formula, symmetry, functional, result
AsBa6I3Rh2, C2/m, r2SCAN+rVV10, E_above_hull 0.0 meV/atom; E_coh per atom 3.92 eV/atom; ρ_calc 5.35 g cm⁻³; ΔHf (incl. SOC) -1.214 eV/atom
Ba3Np2O9Sc, Cm, r2SCAN, E_above_hull 22 meV/atom; E_coh per atom 6.40 eV/atom; ρ_calc 7.45 g cm⁻³